{"compound": "DyMoO4Br", "space_group": "P-1, No. 2", "method": "DFT-r2SCAN", "highest polar longitudinal frequency [cm-1]": 980}
{"compound": "La4MnOS6", "space_group": "P63mc, No. 186", "method": "r2SCAN and HSE06", "highest polar longitudinal frequency [cm-1]": 405}
{"compound": "Ag2MgSiS4", "space_group": "I-42m", "method": "DFT-r2SCAN", "highest polar longitudinal frequency [cm-1]": 543}
{"compound": "Ba3Al10GeO20", "space_group": "C2/m, No. 12", "method": "DFT-r2SCAN", "highest polar longitudinal frequency [cm-1]": 990}